First-principles data

MgSi2B12 (space group Pnma, #62), H_i | r2SCAN with HSE06 band edges | E_ZPL (hole capture, initial charge -1) 1.64 eV | lattice reorganization energy λ (h⁺ capture, initial q = -1) 0.19 eV | avg. phonon energy (h⁺ capture at q = -1) 117 meV | lower-bound Huang-Rhys factor for capture of a hole by the defect with charge -1 1.7 | classical barrier height Eb for nonradiative h⁺ capture at q = -1 2.70 eV | PL band maximum ħω_max for radiative capture of a VBM hole in charge state -1 1.45 eV